First-principles data

With r2SCAN, we obtain for ThMn2Si2 [I4/mmm, no. 139] an unscreened Drude plasma energy of 2.40 eV, a lowest principal unscreened plasma frequency of 2.12 eV, an energy of the lowest-lying plasmon of 15.98 eV, a percentage of solar radiation absorbed by an opaque slab of 48 %, a daylight transmission at 10 nm thickness of 24 % and a hyperbolic window width of 0.00 eV.